| crystal | symmetry | system | experiment | method | remark | result |
|---|---|---|---|---|---|---|
| AgBiOTe | P4/nmm | (102) surface | - | DFT (r2SCAN) | - | surface energy 0.40 J/m2 |
| orthorhombic HgZn2S3 | Fdd2 | Li incorporated on the Hg sublattice | - | hybrid DFT (HSE06) | - | (+/-) charge transition level above the VBM 0.24 eV; (+/-) charge transition level below the CBM 1.86 eV |
| Fr2BeH4 | Pnma | - | - | DFT (r2SCAN) | - | mean atomic volume 20.6 Å³ per atom |
| monazite-type CaSeO4 | - | - | - | hybrid DFT (HSE06) | - | calculated electronic band gap 5.89 eV |
| tetragonal CaPbO2S | P4mm | using the CaSnO2S cell parameters | - | hybrid DFT (HSE06) | - | calculated smallest direct gap 1.057 eV |
| trigonal CoCu2 | P-3m1 | under biaxial strain of +3% in the (0001) plane, other dimensions fixed | - | MEAM (force field) | - | strain energy 23.51 meV/atom; direction-averaged in-plane stress σ_ip (positive for tension) 9.868 GPa |
| scheelite-type SrMoO4 | I41/a | F on O's site, in the growth that favours it most | - | r2SCAN with HSE06 band edges | - | formation energy at the VBM for charge state +1 -2.31 eV; formation energy at the VBM for charge state 0 1.45 eV |
| orthorhombic SnB4S7 | Pmn2_1 | (010) slab, terminated by Sn over B2S2 | - | DFT (r2SCAN) | - | surface relaxation Δz of the outer Sn atoms (relative to the slab center, outward positive) -0.49 Å |
| Fm-3m Rh(100) on F-43m CdS(100) | - | - | - | r2SCAN+rVV10 | this method failed a lab check: work of separation | work of separation 2.85 J/m2 |
| tetragonal MgCd4Te5 | I-4m2 | - | - | Boltzmann equation in r2SCAN+rVV10 | - | r2SCAN BTE coherent share of κ_lat at room temperature 2.66 %; κ_L anisotropy (max/min) at room temperature from the r²SCAN phonon BTE 1.25; worst-direction phonon thermal conductivity k_ph at room temperature (Boltzmann transport, r2SCAN) 3.02 W m-1 K-1; mean relative phonon linewidth at room temperature (BTE, r2SCAN) 2.18 %; average lattice thermal conductivity at room temperature (r2SCAN+rVV10) 3.52 W m-1 K-1 |
| monoclinic SrV2O6 | C2/m | Cl incorporated on the O sublattice, 4i site at (0.32, 0, 0.85), under the growth conditions most favorable for the defect | - | r2SCAN with HSE06 band edges | further charges may be stable; The perfect crystal gains by a distortion that a defect or a carrier set off in another calculation, so it is probably unstable at 0 K, and these numbers are for the undistorted form | formation energy at the VBM for charge state +1 -1.68 eV; formation energy at the VBM for charge state 0 0.84 eV |
| monoclinic Ti2NbIn2 | C2/m | - | - | DFT (r2SCAN) | - | average Bader charge of Ti 0.82 e; average Bader charge of Nb -0.21 e; average Bader charge of In -0.71 e |
| tetragonal FeCo3Ga4 | P4/mmm | Si incorporated on the Ga sublattice (next to 4 Co and 4 Fe), 1-in-16 replacement | - | DFT-PBEsol | - | D(E) averaged from about 0.4 eV below to about 0.4 eV above E_F 0.654 states/eV per atom; total spin moment m_s of the cell 0.000 Bohr magnetons; maximum local spin moment 0.000 Bohr magnetons |
| rhombohedral CaBiO3 | R3 | - | - | hybrid DFT (HSE06) | - | calculated electronic band gap 1.75 eV |
| orthorhombic La2YSc | Pmmm | - | - | DFT (r2SCAN) | - | formation energy from the elements 0.06 eV per atom |
| tetragonal ZrCoCu2 | I4/mmm | (100) slab, d_slab = 3.6 Å | - | hybrid DFT (HSE06) | - | calculated electronic band gap 0.00 eV |
| tetragonal CaNiBN | P4/nmm | - | density 4.309 g/cm³ (tetragonal, from X-ray cell) | DFT (r2SCAN) | - | shear modulus 81.1 GPa; elastic modulus (E) 204 GPa; Poisson's ratio σ 0.26; mass density 4.40 g/cm^3; hydrostatic bulk modulus 139 GPa; universal anisotropy index A^U 0.26 |
| cubic ZrNiCuIn | F-43m | - | - | DFT (LDA) | - | mean atomic volume 15.0 Å³ per atom |
| rhombohedral AgInO2(01-12) covered by cubic LaPd3(100) | - | - | - | r2SCAN+rVV10 | - | shortest interfacial contact distance 2.15 Å; dipole potential step across the interface -1.19 eV |
| trigonal Na2PbSe2 | P-3m1 | - | - | PET-OMAD-S (machine-learned potential) | without LO-TO splitting | highest Γ-point phonon frequency 193 cm-1 |
| pentahydroborite (CaB2O(OH)6·2H2O) | - | (001) slab, terminated by H over H, O (out of OH), H, H (out of OH) and O, from the bulk band edges | - | r2SCAN+rVV10 | - | E_vac − E_VBM 6.54 eV |
| orthorhombic SmYS2Br2 | Pmm2 | - | - | r2SCAN+rVV10 shifted to the HSE06 gap | - | index of refraction for a-polarized light (589 nm) 2.23; refractive index at 589 nm for light polarized along b 2.27; refractive index n_c at 589 nm 2.12 |
| Pr2Ir3Si5 | Ibam | - | - | DFT (r2SCAN) | - | shear modulus 82 GPa; elastic modulus (E) 212 GPa |
| monoclinic Sc4SeS4 | C2/m | - | - | DFT (r2SCAN) | - | formation energy from the elements -2.12 eV per atom |
| tetragonal Rb5AgSOTe | P4mm | - | - | DFT (r2SCAN) | - | lowest optical phonon frequency at Γ (imaginary shown as negative) 32.74 cm-1; one-third of the trace of the high-frequency dielectric tensor 3.084; static refractive index n(0) averaged over directions 1.756 |
| monoclinic Sr7Ru4O19 | C2/m | 300 K | - | DFT (r2SCAN) | - | lattice thermal conductivity κ_L 1.5 W m-1 K-1; isotopically pure κ_ph 1.5 W m-1 K-1; κ_lat (grain size 100 nm) 1.3 W m-1 K-1; thermal diffusivity of the lattice 0.56 mm²/s; C_V 2.61 MJ/(m³ K); heat-capacity-weighted anharmonic phonon linewidth as a percentage of frequency 4.2 |
| monoclinic Na3InO3 | P2_1/c | - | - | hybrid DFT (HSE06) | - | calculated electronic band gap 3.13 eV |
| tetragonal Ca4Pd | I4_1/amd | - | - | DFT (r2SCAN) | - | absorptive part of the interband relative permittivity at 3 eV 2.0; absorptive part of the interband relative permittivity at 5 eV 2.4 |
| D03 Ta3W | - | - | - | DFT (r2SCAN) | - | √⟨u²⟩ per Cartesian component for Ta at 0 K 0.028 Å; √⟨u²⟩ per Cartesian component for W at 0 K 0.028 Å |
| BiV0.25As0.75O4 | I4_1/a | disordered solid solution | - | hybrid DFT (HSE06) | - | calculated electronic band gap 3.80 eV |
| rhombohedral CaLi4As2 | R-3m | - | - | DD-RSH-CAM | - | calculated smallest direct gap 2.610 eV |
| monoclinic Sr4GeSeI2 | P2/m | - | - | PET-OMat-S (machine-learned potential) | - | lowest optical phonon frequency at Γ (imaginary shown as negative) 43.71 cm-1 |